We ran HSE06 with spin–orbit coupling on Mg$_{6}$Sn$_{2}$Si (space group Immm, no. 71) and found that its intrinsic electron or hole concentration at 300 K is 5.3e+16 cm^-3, its intrinsic electron or hole concentration at 600 K is 3e+18 cm^-3 and its intrinsic electron or hole concentration at 900 K is 1.6e+19 cm^-3.